When PaTlK2Te4 (space group P2/m) is calculated with r²SCAN+rVV10, the volume of the unit cell is 300.2 Å³, the number of formula units Z is 1 and the volume per atom is 37.52 Å³.
We ran LAK on RbCsH2Cl4 (space group I422) and found that its volume of the unit cell is 441.4 Å³ and its number of formula units Z is 2.
When Al4In4NAs7 (space group R3m) is calculated with PBEsol, the volume of the unit cell (hexagonal axes, Z = 3) is 1137 Å³.
We ran r²SCAN+U on VNaCs2F6 (space group R-3m) and found that its volume of the unit cell (hexagonal axes, Z = 6) is 1033 Å³.
We ran PBEsol on rock-salt titanium(III) nitride and found that its volume of the unit cell (8 atoms) is 74.42 Å³.
When Al3InP4 (space group Pmm2) is calculated with HSE06, the volume of the unit cell (8 atoms) is 173.0 Å³ and the volume per atom is 21.62 Å³.
We ran PET-OMAD-S (machine-learned potential) on CuPt (space group I41/amd) and found that its volume of the unit cell is 106.9 Å³ and its number of formula units Z is 4.
When A15 V3Si (space group Pm-3n) is calculated with MACE-MPA-0 (machine-learned potential), the volume of the unit cell (8 atoms) is 101.5 Å³.
We ran r²SCAN on In5As2P3 (space group R3m) and found that its volume of the unit cell (hexagonal axes) is 804.8 Å³ and its number of formula units Z is 3.
When Mn2Ba3O6 (space group R-3c) is calculated with PBE+U, the volume of the unit cell (hexagonal axes) is 1026 Å³ and the number of atoms in the cell is 66.
When SnGa2Y3Ge (space group Cm) is calculated with r²SCAN+SOC, the volume of the unit cell (Z = 2) is 327.8 Å³.
We ran PBEsol on Sr3Ta2O3S4 (space group P63) and found that its volume of the unit cell is 483.2 Å³, its number of atoms in the cell is 24 and its volume per atom is 20.13 Å³.
We ran r²SCAN on Mg2Sc2NaB6 (space group P-6m2) and found that its volume of the unit cell (11 atoms) is 139.2 Å³ and its volume per atom is 12.65 Å³.
We ran vdW-DF-cx on Zr2O (space group P-3m1) and found that its volume of the unit cell is 47.72 Å³ and its number of formula units Z is 1.
When rock-salt rubidium hydride is calculated with PBE, the volume of the unit cell is 221.3 Å³ and the number of formula units Z is 4.
When Cu2SiO3 (space group Cmc21) is calculated with r²SCAN (remark: doubtful: it relaxed to a cell whose proportions differ from the given one's by over 8%), the volume of the unit cell (Z = 4) is 286.2 Å³.
When NbHfBa2Te6 (space group P21/c) is calculated with r²SCAN, the volume of the unit cell (40 atoms) is 1329 Å³ and the volume per atom is 33.23 Å³.
When B2 MoW (space group Pm-3m) is calculated with SG4, the volume of the unit cell is 31.12 Å³ and the number of formula units Z is 1.
When cubic lead hafnium oxide is calculated with MS2, the volume of the unit cell is 68.96 Å³ and the number of formula units Z is 1.
We ran PET-MAD-S 1.6 (machine-learned potential) on MoWTa (space group Cmmm) and found that its volume of the unit cell (Z = 4) is 197.4 Å³.
We ran PBE on CrV7As2P4 (space group Cmcm) and found that its volume of the unit cell (56 atoms) is 765.0 Å³.
When Ba2P (space group Fm-3m) is calculated with r²SCAN, the volume of the unit cell is 453.8 Å³ and the number of atoms in the cell is 12.
We ran LDA on SnAu2Hf (space group Fm-3m) and found that its volume of the unit cell (Z = 4) is 302.5 Å³.
When NiCa3Si6 (space group R-3m) is calculated with r²SCAN, the volume of the unit cell (hexagonal axes, 30 atoms) is 627.3 Å³ and the volume per atom is 20.91 Å³.
We ran LDA on AgCaSr (space group I4mm) and found that its volume of the unit cell is 181.1 Å³, its number of formula units Z is 2 and its volume per atom is 30.19 Å³.
We ran PET-OMat-S+D3(BJ) (machine-learned potential) on cyclododecasulfur (elemental sulfur) and found that its volume of the unit cell (24 atoms) is 603.2 Å³.
When Sn (elemental tin) (space group Cmmm) is calculated with r²SCAN, the volume of the unit cell is 580.8 Å³ and the number of atoms in the cell is 16.
We ran r²SCAN on SrLa4Au5 (space group P4/mmm) and found that its volume of the unit cell (10 atoms) is 271.2 Å³.
We ran r²SCAN on AlInO (space group Imma) and found that its volume of the unit cell is 209.5 Å³ and its number of atoms in the cell is 12.
When Sc2HfB6 (space group P6/mmm) is calculated with OFR2, the volume of the unit cell is 89.47 Å³, the number of formula units Z is 1 and the volume per atom is 9.941 Å³.
We ran r²SCAN on BAl3N2As2 (space group P3m1) and found that its volume of the unit cell (8 atoms) is 118.0 Å³ and its volume per atom is 14.74 Å³.
We ran LDA on chalcopyrite zinc silicon diarsenide and found that its volume of the unit cell (Z = 4) is 331.4 Å³ and its volume per atom is 20.71 Å³.